Computed values

According to DFT-PBEsol, tetragonal Ru5Pt4 (I4/mmm) has a conventional cell volume (Z = 2) of 252.9 Å³. At the GFN1-xTB (tight binding) level, orthorhombic Sn4SiGe5 (Imm2) shows a conventional cell volume of 544.3 Å³ and a number of atoms in the cell of 20. At the DFT (r2SCAN) level, CoNi4Cu (Pmmm) shows a conventional cell volume of 64.02 Å³ and a number of atoms in the cell of 6. At the DFT (r2SCAN) level, rhombohedral NaRuO3 (R-3) shows a conventional cell volume (hexagonal axes) of 367.8 Å³ and a number of formula units Z of 6. At the DFT-PBEsol level, orthorhombic FeSc2SiGe (Imm2) shows a conventional cell volume (10 atoms) of 160.6 Å³. According to hybrid DFT (HSE06), rhombohedral Sr2FeAgO6 (R-3) has a conventional cell volume (hexagonal axes, 30 atoms) of 362.1 Å³. At the AM05 level, MgS (F-43m) shows a conventional cell volume of 182.5 Å³ and a number of atoms in the cell of 8. At the DFT (r2SCAN) level, CsCl-type AgBr (Pm-3m) shows a conventional cell volume of 45.34 Å³, a number of formula units Z of 1 and a volume per atom of 22.67 Å³. At the PET-OMat-S (machine-learned potential) level, orthorhombic BeSnPAs (I212121) shows a conventional cell volume (16 atoms) of 342.5 Å³. According to hybrid DFT (HSE06), orthorhombic NbCo (Pmma) has a conventional cell volume of 54.95 Å³ and a number of formula units Z of 2. According to DFT-PBEsol, tetragonal Hf4Ag3PdCu4 (I4mm) has a conventional cell volume (24 atoms) of 387.3 Å³. According to DFT-PBE, tetragonal Zr4Cr4Si5P2 (I4/mmm) has a conventional cell volume (Z = 4) of 889.2 Å³. At the r2SCAN+rVV10 level, trigonal vanadium hemicarbide (V2C) (P-3m1) shows a conventional cell volume (Z = 1) of 32.07 Å³ and a volume per atom of 10.69 Å³. At the DFT-PBE level, orthorhombic dinickel germanide (Ni2Ge) (Pnma) shows a conventional cell volume of 144.0 Å³, a number of formula units Z of 4 and a volume per atom of 12.00 Å³. At the PET-OMat-S (machine-learned potential) level, orthorhombic NbW3Mo6 (Amm2) shows a conventional cell volume (Z = 2) of 322.4 Å³ and a volume per atom of 16.12 Å³. According to DFT (r2SCAN), tetragonal AgIn3As2Se2 (P-4m2) has a conventional cell volume (8 atoms) of 226.5 Å³ and a volume per atom of 28.31 Å³. According to DFT (r2SCAN), cubic Cs2RbBiCl6 (Fm-3m) has a conventional cell volume of 1542 Å³ and a number of atoms in the cell of 40. According to r2SCAN+U+rVV10, orthorhombic Sn2VO6 (Pmn21) has a conventional cell volume (18 atoms) of 202.9 Å³. According to rev-vdW-DF2, rock-salt strontium monotelluride (Fm-3m) has a conventional cell volume (8 atoms) of 299.3 Å³ and a volume per atom of 37.41 Å³. At the r2SCAN+D3(BJ)-ATM level, trigonal LaPtI (P-3m1) shows a conventional cell volume of 196.3 Å³ and a number of atoms in the cell of 6. At the PBE+D3(BJ) level, trigonal MoVS3Te (P3m1) shows a conventional cell volume of 109.6 Å³ and a number of atoms in the cell of 6. At the PET-OMAD-S (machine-learned potential) level, rhombohedral Cd3PbSeTe3 (R3m) shows a conventional cell volume (hexagonal axes) of 840.9 Å³ and a number of atoms in the cell of 24. According to PBE+D3(BJ), LuAlO3 (R-3c) has a conventional cell volume (hexagonal axes, Z = 6) of 303.3 Å³. According to DFT (r2SCAN), monoclinic Si2GeSb4 (P21/m) has a conventional cell volume (Z = 2) of 456.7 Å³.